First-principles data

r2SCAN run on Zn2CdTe3 in Imm2, orthorhombic finished: shear elastic modulus = 21 GPa, tensile modulus = 54 GPa
r2SCAN+U run on Na9Fe4Mo5O28P in R3m, rhombohedral finished: shear elastic modulus = 33 GPa, tensile modulus = 87 GPa
r2SCAN+rVV10 run on La6CSe3S2 in C2/m finished: shear elastic modulus = 44.3 GPa, tensile modulus = 112 GPa, ν = 0.27, ρ_calc = 6.09 g/cm^3, bulk modulus (K) = 80.9 GPa, AU = 1.5
r2SCAN run on LiNbO3 in P4mm finished: shear elastic modulus = 59.3 GPa, tensile modulus = 151 GPa, ν = 0.28, ρ_calc = 3.91 g/cm^3, bulk modulus (K) = 104 GPa, AU = 1.7 [lab value: LiNbO3 (R3c): Young's modulus 170 GPa, Poisson's ratio 0.25, bulk modulus 112 GPa; LiNbO3 (trigonal, R3c): shear modulus 66.86 GPa (single crystal, 298 K, Hill average of single-crystal constants, adiabatic, ultrasonic pulse), density 4.64 g/cm³ (X-ray density)]
r2SCAN+rVV10 run on SeS in C2 finished: shear elastic modulus = 6.9 GPa, tensile modulus = 17.4 GPa, ν = 0.27, ρ_calc = 3.40 g/cm^3, bulk modulus (K) = 12.7 GPa, AU = 3.5 [lab value: SeS (phase not stated): density 3.056 g/cm³ (273 K)]
r2SCAN run on PdAg2F5 in C2/c, monoclinic finished: shear elastic modulus = 14.7 GPa, tensile modulus = 40.7 GPa, ν = 0.39, ρ_calc = 6.05 g/cm^3, bulk modulus (K) = 54.8 GPa, AU = 2.3
r2SCAN run on Ru2SrSiP in I4mm, tetragonal finished: shear elastic modulus = 69.6 GPa, tensile modulus = 164 GPa, ν = 0.18, ρ_calc = 6.43 g/cm^3, bulk modulus (K) = 69.5 GPa, AU = 1.5
r2SCAN+rVV10 run on YBr3 (yttrium bromide) in R-3, rhombohedral finished: shear elastic modulus = 6.7 GPa, tensile modulus = 17.1 GPa, ν = 0.27, ρ_calc = 3.99 g/cm^3, bulk modulus (K) = 12.1 GPa, AU = 0.71 [lab value: density 3.95 g/cm³ (FeCl3 type)]
r2SCAN run on Ga3Ir2La in P6/mmm, hexagonal finished: shear elastic modulus = 47 GPa, tensile modulus = 128 GPa
r2SCAN run on Mg2Ge2SbP3 in C2, monoclinic finished: shear elastic modulus = 30 GPa, tensile modulus = 78 GPa
r2SCAN run on MoGe in P213 finished: shear elastic modulus = 115 GPa, tensile modulus = 290 GPa, ν = 0.26, ρ_calc = 9.12 g/cm^3, bulk modulus (K) = 201 GPa, AU = 0.01
PBEsol run on TlNaS in Pnma, orthorhombic finished: shear elastic modulus = 14 GPa, tensile modulus = 36 GPa
r2SCAN run on AlSc4C2S in P-6m2, hexagonal finished: shear elastic modulus = 73.6 GPa, tensile modulus = 180 GPa, ν = 0.22, ρ_calc = 3.28 g/cm^3, bulk modulus (K) = 107 GPa, AU = 0.17
r2SCAN+rVV10 run on C12H16Cu3N16O2 in C2/m finished: shear elastic modulus = 13.2 GPa, tensile modulus = 35.1 GPa, ν = 0.34, ρ_calc = 2.18 g/cm^3, bulk modulus (K) = 29.8 GPa, AU = 4.7
r2SCAN+rVV10 run on ordered Mg0.5Zn0.5Te in Pmc2_1, orthorhombic finished: shear elastic modulus = 16.9 GPa, tensile modulus = 45.0 GPa, ν = 0.33, ρ_calc = 4.66 g/cm^3, bulk modulus (K) = 44.4 GPa, AU = 0.24
r2SCAN run on Mg2Ag4Zn in Cmmm finished: shear elastic modulus = 27.4 GPa, tensile modulus = 73.2 GPa, ν = 0.34, ρ_calc = 7.00 g/cm^3, bulk modulus (K) = 74.7 GPa, AU = 1.0